First-principles data

r2SCAN predicts that WTa$_{3}$ (P4/mmm) (remark: doubtful) has a mixing energy relative to W and Ta in the Im$\bar{3}$m structure of -40.79 meV per atom.